1. barium silver aluminum hydride (BaAgAlH₆) in F4̄3m: PET-MAD-S 1.6 (machine-learned potential) (remark: without LO-TO splitting) highest Γ-point phonon frequency 1469 1/cm